Simulation summary

Crystal & Space group & Case & Method & Remark & Result \\
\hline
Ta$_2$Cu$_3$Tl$_3$S$_8$ & C2 & europium-on-copper substitution, multiplicity 4, Wyckoff letter c, fractional position 0.13, 0.25, 0.68 & r2SCAN+rVV10 with HSE06 band edges & - & ZPL energy for hole capture by the 0 charge state 2.31 eV; relaxation energy for hole capture in charge state 0 0.24 eV; average phonon energy ⟨ħω⟩ for hole trapping at a defect of charge 0 23 meV; classical activation energy for non-radiative capture of a hole by the defect with charge 0 4.39 eV; PL peak position for radiative hole capture by the 0 charge state 2.06 eV; spectral width of the emission at T = 300 K (h⁺ capture, initial q = 0) 0.27 eV \\
RhSbAs & P2$_1$/c & rhodium vacancy & r2SCAN with HSE06 band edges & further charges may be stable & ZPL energy for hole capture by the -1 charge state 0.43 eV; relaxation energy for hole capture in charge state -1 0.03 eV; PL peak position for radiative hole capture by the -1 charge state 0.40 eV; spectral width of the emission at T = 300 K (h⁺ capture, initial q = -1) 0.09 eV \\
CsCdAsSe3 & P21/c & Ba on Cs's site & r2SCAN+rVV10 with HSE06 band edges & - & ZPL of the conduction-band-to-defect transition (initial charge state 0) 1.50 eV; lattice relaxation energy for electron capture by the 0 charge state 0.76 eV; ⟨ħω⟩ (e⁻ capture, initial q = 0) 17 meV; lower limit of the Huang-Rhys parameter for electron capture at q = 0 44.0; classical electron capture barrier ΔE$_b$ (initial charge 0) 0.19 eV; photoluminescence peak energy for radiative recombination of a conduction-band electron with the defect in charge state 0 0.75 eV \\
Ba$_2$HoB$_2$O$_6$Cl & P2$_1$/m & magnesium-on-holmium substitution & r2SCAN with HSE06 band edges & further charges may be stable & ZPL of the conduction-band-to-defect transition (initial charge state 0) 4.32 eV; lattice relaxation energy for electron capture by the 0 charge state 1.31 eV; ⟨ħω⟩ (e⁻ capture, initial q = 0) 76 meV; lower limit of the Huang-Rhys parameter for electron capture at q = 0 17.4; classical electron capture barrier ΔE$_b$ (initial charge 0) 1.73 eV; photoluminescence peak energy for radiative recombination of a conduction-band electron with the defect in charge state 0 3.01 eV \\